DFT results

Calculations on Tb₂TeSe₂ (Immm, #71) with HSE06 (remark: 4f levels left out) yield a theoretical direct band gap of 2.49 eV, a theoretical fundamental gap including spin–orbit effects of 1.86 eV and a theoretical lowest direct bandgap including spin-orbit interaction of 2.41 eV.

With HSE06, we obtain for BaSrCu₂Se₂F₂ (P4mm, #99) a theoretical direct band gap of 2.53 eV and a theoretical fundamental gap including spin–orbit effects of 2.48 eV.

With HSE06, we obtain for MgZn₂S₃ (Cmc2₁, #36) a theoretical direct band gap of 3.83 eV and a theoretical fundamental gap including spin–orbit effects of 3.81 eV.

Calculations on B₁₁C₁₂N₉ (P6̄m2, #187) with HSE06 yield a theoretical direct band gap of 1.77 eV.

Calculations on Ca2Ag3USe6 (C2/m) with HSE06 yield a theoretical direct band gap of 1.61 eV.

With HSE06, we obtain for Rb₄CoO₄ (P1̄, #2) a theoretical direct band gap of 3.30 eV.

With HSE06, we obtain for Sr₃Ce(CO₃)₃(PO₄) (R3m, #160) a theoretical direct band gap of 4.75 eV.

Calculations on Na₂S₂O₃ (P2₁/c, #14) with HSE06 yield a theoretical direct band gap of 5.73 eV and a theoretical fundamental gap including spin–orbit effects of 5.68 eV.